MnGeN2 (space group Pna2_1) was studied in PBEsol, where its cell volume V equals 183.7 Å³ and its number of formula units Z equals 4.

Within PBE, fluorite HfO2 is found to have a cell volume V (Z = 4) of 128.6 Å³ and a volume per atom of 10.72 Å³.

Within Stillinger-Weber (force field), ordered HgSe0.75Te0.25 (space group Cm) is found to have a unit cell volume (16 atoms) of 471.5 Å³.

Within r2SCAN, BaAlInPo4 (space group I222) is found to have a unit cell volume (Z = 2) of 556.6 Å³.

LaZn3Al (space group I4mm) was studied in r2SCAN, where its volume of the conventional unit cell (Z = 2) equals 197.1 Å³ and its volume per atom equals 19.71 Å³.

Within SevenNet-l3i5 (machine-learned potential), MoPtB2 (space group Pnma) is found to have a unit cell volume (16 atoms) of 176.5 Å³ and a volume per atom of 11.03 Å³.

Within PET-OMat-S (machine-learned potential), Y5InN6 (space group P2/m) is found to have a unit cell volume of 173.8 Å³ and a number of atoms in the cell of 12.

Within r2SCAN, Nb2N3 (space group R-3c) is found to have a cell volume V (hexagonal axes) of 346.8 Å³ and a number of formula units Z of 6.

Within PBE, Ga3Al2P2Sb3 (space group R3m) is found to have a conventional cell volume (hexagonal axes) of 782.0 Å³, a number of formula units Z of 3 and a volume per atom of 26.07 Å³.

Hf2Zr3TaC3N3 (space group P2/m) was studied in PBEsol, where its unit-cell volume (Z = 1) equals 141.5 Å³.

Pb3Ge2Se5 (space group R-3m) was studied in PET-OMat-S (machine-learned potential), where its volume of the conventional unit cell (hexagonal axes, Z = 3) equals 809.2 Å³.

RuWN (space group P4/nmm) was studied in PBE, where its volume of the unit cell (Z = 2) equals 69.80 Å³ and its volume per atom equals 11.63 Å³.

Within PBE+D3, Ba3Mg2ZnB3O9F3 (space group R3) is found to have a cell volume (hexagonal axes) of 885.6 Å³ and a number of formula units Z of 3.

Within r2SCAN, FrKAu2 (space group Amm2) is found to have a conventional cell volume (8 atoms) of 300.7 Å³.

LuCo4In (space group F-43m) was studied in r2SCAN, where its volume of the unit cell equals 344.6 Å³, its number of atoms in the cell equals 24 and its volume per atom equals 14.36 Å³.

Within r²SCAN+rVV10, MgGa2S4 (space group R-3m) is found to have a conventional cell volume (hexagonal axes) of 433.4 Å³ and a number of atoms in the cell of 21.

Cs2LiYBi2 (space group Ibam) was studied in r²SCAN+rVV10, where its unit cell volume equals 978.5 Å³ and its number of atoms in the cell equals 24.

Within SCAN, Cs2ReCl6 (space group Fm-3m) is found to have a conventional cell volume (Z = 4) of 1072 Å³ and a volume per atom of 29.77 Å³.

Hf3Se (space group Cmcm) was studied in optPBE-vdW, where its unit cell volume equals 326.5 Å³ and its number of formula units Z equals 4.

Within optB88-vdW, Ga4SnSe7 (space group Pc) is found to have a unit cell volume (24 atoms) of 656.2 Å³ and a volume per atom of 27.34 Å³.

MgAgF4 (space group P21/c) was studied in LDA, where its unit cell volume equals 135.5 Å³ and its number of formula units Z equals 2.

Within r2SCAN, Ti2PdNi3Al2 (space group P3m1) is found to have a unit-cell volume (Z = 1) of 110.1 Å³ and a volume per atom of 13.76 Å³.

Hf2NbAu (space group P4/mmm) was studied in PET-OMat-S (machine-learned potential), where its cell volume equals 79.03 Å³, its number of atoms in the cell equals 4 and its volume per atom equals 19.76 Å³.

Within PBE, MnFe2P6 (space group Pnnm) is found to have a unit cell volume (Z = 2) of 232.7 Å³.